DFT results

At the r²SCAN level, AlGa2Ti2 (P4/m, tetragonal) shows a total magnetic moment of 0.00 μB/formula unit. At the GGA-PBE level, Al2CoZr3B (Fd-3m, cubic) shows a net magnetic moment of 0.00 μB/formula unit. According to r²SCAN, V47HfN24 (Cm, monoclinic) has a magnetic moment of 0.00 μB per formula unit. According to r²SCAN, Ba5Sb3 (P63/mcm, hexagonal) has a total magnetic moment per formula unit of 1.00 μB. At the r2SCAN+U level, Ba2FeWO6 (Immm) shows a net magnetic moment per formula unit of 0.00 μB. At the AM05 level, ScMn3S4 (R-3m) shows a magnetic moment of 0.00 μB per formula unit. At the PBE+U level, Ni6FeO8 (R-3m, rhombohedral) (remark: another spin order may be lower) shows a net moment of 4.00 μB per formula unit. At the HSE06+D3 level, Cr2FeO4 (Fd-3m, cubic) (remark: D3 may have made this false; in its own antiferromagnetic order) shows a magnetic moment of 0.00 μB/formula unit. According to mBEEF, Ni2Fe3 (P-3m1, trigonal) (remark: another spin order may be lower) has a magnetic moment per formula unit of 10.55 μB. At the r²SCAN level, TaRbO3 (P63/mmc, hexagonal) shows a magnetic moment of 0.00 μB per formula unit. According to r²SCAN, W8B6C5 (R-3m, rhombohedral) has a magnetic moment of 0.00 μB/formula unit. At the r²SCAN level, RbAsP2O7 (C2, monoclinic) shows a net moment of 0.00 μB/formula unit. According to rev-vdW-DF2, TiBi2O5 (I4mm, tetragonal) has a total spin moment per formula unit of 0.00 μB. At the rev-vdW-DF2 level, Cr23C6 (Fm-3m) shows a magnetic moment of 0.00 μB/formula unit. At the GGA-PBE level, Fe3Co2Ni7 (Pmmm) (remark: another spin order may be lower) shows a net magnetic moment of 15.64 μB per formula unit. At the r2SCAN+U level, Ca5Mn2O7 (P-1) shows a magnetic moment of 0.00 μB/formula unit. According to GGA-PBEsol, PdNi2Fe2Mn2 (Imm2, orthorhombic) (remark: doubtful; another spin order may be lower) has a total magnetic moment of 0.73 μB per formula unit. According to r2SCAN+rVV10, TlMgCl3 (R-3) has a magnetic moment per formula unit of 0.00 μB. At the r²SCAN level, Mg2CoRh5B2 (P4/mbm) shows a magnetic moment per formula unit of 3.2 μB. According to r2SCAN+U, O3-NaCoO2 (R-3m) has a net moment of 0.00 μB/formula unit. At the PBE+U level, CrZn3Ni3O8 (C2/m, monoclinic) shows a net moment per formula unit of 0.00 μB. According to r²SCAN, Mo4Ir5Ge (P4/mmm) has a magnetic moment of 0.00 μB/formula unit. According to r2SCAN+rVV10, C6H6BrCuNO4 (P21/c) has a net moment per formula unit of 1.00 μB. According to GGA-PBEsol, Mn3Ge (P63/mmc, hexagonal) has a total spin moment of 4.40 μB per formula unit. At the r²SCAN level, RbFeNpN3 (P-1) shows a total spin moment of 0.00 μB/formula unit. According to HSE, AlCr3ZnMnSe8 (R3m, rhombohedral) (remark: another spin order may be lower) has a total magnetic moment of 14.0 μB/formula unit. At the r²SCAN level, Ti2Mg3Sc2B12N (R3m, rhombohedral) shows a net magnetic moment per formula unit of 0.00 μB. According to GGA-PBE, Ru4GePb (P-6, hexagonal) (remark: another spin order may be lower) has a total magnetic moment per formula unit of 0.58 μB. According to r²SCAN, TcSc2Ge2 (C2/m, monoclinic) has a net moment of 0.00 μB/formula unit. According to r²SCAN, URhTlS3 (Cmcm, orthorhombic) has a total magnetic moment of 0.00 μB/formula unit. According to r²SCAN, CaTeO3 (R-3, rhombohedral) has a net moment per formula unit of 0.00 μB. At the GGA-PBEsol level, Zr6AlMgN8 (P3m1, trigonal) shows a total magnetic moment of 0.00 μB per formula unit.